Mg2 Si2 Y1 (#139) | r2SCAN | reflectance at 450 nm 49 % | reflectance at 550 nm 48 % | reflectance at 633 nm 51 % | reflectance at 650 nm 51 %
Pt6Zn5Al (Immm) | r2SCAN | reflectance at 450 nm 49 % | reflectance at 550 nm 55 % | reflectance at 633 nm 58 % | reflectance at 650 nm 59 %
La6Zn5In (Cmmm) | r2SCAN | reflectance at 450 nm 61 % | reflectance at 550 nm 62 % | reflectance at 633 nm 59 % | reflectance at 650 nm 59 %
Al1 V5 W4 (#123) | r2SCAN | reflectance at 450 nm 53 % | reflectance at 550 nm 55 % | reflectance at 633 nm 58 % | reflectance at 650 nm 59 %
Al1 Ga6 Zn1 (#38) | r2SCAN | reflectance at 450 nm 85 % | reflectance at 550 nm 84 % | reflectance at 633 nm 80 % | reflectance at 650 nm 80 %
Pd2 Sr3 (#127) | r2SCAN | reflectance at 450 nm 44 % | reflectance at 550 nm 49 % | reflectance at 633 nm 50 % | reflectance at 650 nm 51 %
La1 P1 Pd2 Sn1 (#129) | r2SCAN | reflectance at 450 nm 41 % | reflectance at 550 nm 47 % | reflectance at 633 nm 44 % | reflectance at 650 nm 44 %
Ir4InSn6 (I-42m) | r2SCAN | reflectance at 450 nm 45 % | reflectance at 550 nm 42 % | reflectance at 633 nm 40 % | reflectance at 650 nm 40 %
Fe2 Ga1 Ni5 (#69) | r2SCAN | reflectance at 450 nm 60 % | reflectance at 550 nm 63 % | reflectance at 633 nm 63 % | reflectance at 650 nm 63 %
ordered In0.75Ga0.25 (#44) | r2SCAN | reflectance at 450 nm 91 % | reflectance at 550 nm 91 % | reflectance at 633 nm 92 % | reflectance at 650 nm 92 %
Ge2 Ni1 Y1 (#71) | r2SCAN | reflectance at 450 nm 46 % | reflectance at 550 nm 50 % | reflectance at 633 nm 50 % | reflectance at 650 nm 50 %
Ge1 S3 Si2 Y6 (#12) | r2SCAN | reflectance at 450 nm 33 % | reflectance at 550 nm 35 % | reflectance at 633 nm 37 % | reflectance at 650 nm 38 %